Simulation summary

When MgO₆Sc₂Sn (P-6m2, #187) is calculated with optPBE-vdW, the computed band gap is 1.20 eV.